At the r²SCAN level, K<sub>5</sub>AgO<sub>2</sub>Te (P4/mmm, No. 123) shows a volume of the conventional unit cell of 269.0 Å³ and a number of formula units Z of 1.

At the r²SCAN level, Li<sub>2</sub>CaEu<sub>2</sub>F<sub>8</sub> (I4/mmm, No. 139) shows a volume of the conventional unit cell (Z = 2) of 328.6 Å³ and a volume per atom of 12.64 Å³.

At the rev-vdW-DF2 level, Sn<sub>4</sub>SSe<sub>2</sub>Te (Pm, No. 6) shows a volume of the conventional unit cell of 224.7 Å³, a number of formula units Z of 1 and a volume per atom of 28.09 Å³.

At the PET-OMat-S (machine-learned potential) level, Y<sub>2</sub>C (R-3m, No. 166) shows a volume of the conventional unit cell (hexagonal axes, 9 atoms) of 206.3 Å³.

According to r²SCAN+U, MgWOF<sub>5</sub> (P4, No. 75) has a volume of the conventional unit cell (8 atoms) of 114.8 Å³.

At the HSE06+D3 level, B4 ZnO shows a volume of the conventional unit cell (Z = 2) of 46.68 Å³.

At the r²SCAN level, Mg<sub>2</sub>CdTe<sub>3</sub> (Cc, No. 9) shows a volume of the conventional unit cell of 822.0 Å³ and a number of atoms in the cell of 24.

According to r²SCAN, ThCu<sub>2</sub>Si<sub>2</sub> (P4/nmm, No. 129) has a volume of the conventional unit cell (10 atoms) of 165.7 Å³.

At the PET-MAD-S 1.6+D3(BJ) (machine-learned potential) level, Cs<sub>2</sub>Tl<sub>3</sub>IBr<sub>4</sub> (Cm, No. 8) shows a volume of the conventional unit cell of 837.2 Å³ and a number of atoms in the cell of 20.

According to r²SCAN+rVV10, TaNbTe<sub>4</sub> (P1, No. 1) has a volume of the conventional unit cell of 479.5 Å³ and a number of formula units Z of 3.

According to r²SCAN, CaZn<sub>2</sub> (Fd-3m, No. 227) has a volume of the conventional unit cell (24 atoms) of 469.4 Å³ and a volume per atom of 19.56 Å³.

At the r²SCAN+U level, Na<sub>2</sub>MgMoO<sub>4</sub> (P2/m, No. 10) shows a volume of the conventional unit cell of 88.08 Å³ and a number of atoms in the cell of 8.